Simulation summary

Compound & Space group & System & Method & Remark & Result \\
\hline
amorphous B0.7Al0.3O0.879N0.414 & - & - & r²SCAN+rVV10 & a learned potential made the glass & harmonic specific heat at 100 K 0.262 J/g·K; harmonic specific heat at 150 K 0.429 J/g·K; harmonic specific heat at 200 K 0.583 J/g·K; harmonic specific heat at 250 K 0.721 J/g·K; harmonic specific heat at 300 K 0.841 J/g·K; harmonic specific heat at 400 K 1.03 J/g·K \\
LuAlSi (lutetium aluminum silicide) & Cmcm & - & r2SCAN meta-GGA & - & bulk modulus K 99 GPa \\
ordered Hf0.5Zr0.5O2 & Pc & Mg-La pair (MgHf–LaZr), ordered alloy structure & r2SCAN meta-GGA & the host may rearrange around La_Zr–Mg_Hf(0); the host may rearrange around Mg_Hf(+1); a lower state of Mg_Hf(+1) may be missing & pairing energy (positive means attraction) for La_{Zr} (q = -1) + Mg_{Hf} (q = +1) -> (La_{Zr}–Mg_{Hf}) (q = 0) 1.39 eV \\
Co-Pt compound Co4Pt5 & I4/mmm & isolated Mn solute atom & r2SCAN meta-GGA & it replaces Co & enthalpy of solution at saturation 0.43 eV; ΔV 4.5 Å³ per solute atom; impurity magnetic moment -3.9 μ_B \\
InAl2N3 & P3m1 & -1% uniaxial strain along [0001] & DFT (PBEsol) & - & average volume per atom 12.0 A^3/atom \\
augelite Al2PO7H3 & - & - & r2SCAN meta-GGA & - & hydrostatic pressure coefficient of the energy gap 64.3 meV/GPa; computed V(dE_g/dV) -6.16 eV; computed volume deformation potential of the minimum direct band gap -5.98 eV; bulk modulus −V(∂P/∂V) 95.7 GPa \\
Fe-Co-Al compound Fe2CoAl & F-43m & - & r2SCAN meta-GGA & - & L* 80; a* (CIELAB colour) -3; color parameter b* 4; CIELAB chroma C* 5 \\
LaSrAsTe & R3m & - & r²SCAN+rVV10 and r²SCAN & - & C11 92.3 GPa; C12 26.2 GPa; C13 33.9 GPa; C33 79.4 GPa; C44 39.3 GPa; C14 12.8 GPa \\
tetragonal NbYO4 & I41/a & Mn at the Nb position (MnNb), site fraction 1/10 & DFT (PBEsol) & - & substitutional energy 4.98 eV \\
Au3HSe2O8 & P-1 & - & HSE06 hybrid DFT & - & computed band gap 1.89 eV \\
AgLiIn2Se4 & I-4 & on the lattice of NaLiIn2Se4 & r2SCAN meta-GGA & without LO-TO splitting & highest phonon wavenumber at q = 0 (without LO–TO splitting) 268 cm^-1 \\
LuAlTa2O8 (lutetium aluminum tantalum oxide) & P2/m & fixed ScAlTa2O8 cell & r²SCAN+rVV10 & - & computed band gap 2.90 eV \\
LiReCl6 (lithium rhenium chloride) & C2/m & - & r²SCAN+rVV10 & - & average Li Bader charge 0.90 e; average Re Bader charge 1.97 e; average Cl Bader charge -0.48 e \\
orthorhombic CuS & Cmcm & electrons & r²SCAN + spin-orbit coupling & The undoped crystal's own electrons and holes change the coefficient by 10 μV/K or more up to 10²¹ per cm³ at 300 K, up to 10²¹ at 600 K and up to 10²¹ at 900 K, and the second set's often at heavier doping and lower temperature too. Those values, of which some even have their sign reversed, hang on the overlap, and on giving electrons and holes the same relaxation time. r2SCAN can close a real gap. HSE06 gives these bands no gap & thermoelectric power at 300 K and a carrier density of 1e+18 cm⁻³ 8 μV K⁻¹; thermoelectric power at 300 K and a carrier density of 1e+19 cm⁻³ 8 μV K⁻¹; thermoelectric power at 300 K and a carrier density of 1e+20 cm⁻³ 8 μV K⁻¹; thermoelectric power at 300 K and a carrier density of 1e+21 cm⁻³ 9 μV K⁻¹ \\
IrPt5Zn6 & P2/m & - & r2SCAN meta-GGA & - & average volume per atom 14.1 A^3/atom \\
AgH4F5 & I41/a & - & r2SCAN meta-GGA & - & electron band mass 0.64 m₀ \\
X1 phase Y2SiO5 & - & 300 K & r2SCAN meta-GGA & - & 100 × F_cubic/F_harmonic at classical thermal displacements 13; 100 × τ_4ph⁻¹/τ_total⁻¹ for heat-carrying modes 9; off-diagonal contribution to lattice thermal conductivity in percent 24 \\
Ca2GaRuO6 (calcium gallium ruthenium oxide) & P21/c & - & r2SCAN meta-GGA & - & 4s orbital population per Ga atom (occupied states) 0.5; occupied Ga 4s band center relative to the valence band maximum -7.02 eV; 4p orbital population per Ga atom (occupied states) 0.7; occupied Ga 4p band center relative to the valence band maximum -4.78 eV; 4d orbital population per Ru atom (occupied states) 5.6; occupied Ru 4d band center relative to the valence band maximum -4.33 eV \\
NiAs-type CrS & P63/mmc & on the lattice of NbS & DFT (PBEsol) & - & net spin moment 1.51 Bohr magnetons per atom \\
Ba2Pd2Bi3 & Cmcm & - & r²SCAN+rVV10 & - & mean ε2 over 800–2500 nm (interband only, no Drude term) 27 \\
Mg-Zr-Pt-Zn compound MgZr2Pt4Zn & R-3m & R-3m atomic arrangement with 100% mixed pairs & DFT (PBEsol) & - & near-Fermi-level density of states (DOS, window half-width ≈ 0.4 eV) 0.533 states/eV per atom \\
La-Pd-Au-In compound LaPdAuIn & R3m & - & r2SCAN meta-GGA & - & C11 128 GPa; C12 80.7 GPa; C13 58.7 GPa; C33 87.1 GPa; C44 29.0 GPa; C14 -2.9 GPa \\
CdSbS2Br & C2/m & (001) face, Br-terminated, with Cd beneath, from the bulk band edges & r2SCAN meta-GGA & - & valence band maximum below the vacuum level 6.97 eV \\
Sr2CuF6 (strontium copper fluoride) & Pba2 & - & r2SCAN meta-GGA & - & mh* along a 24 m₀ \\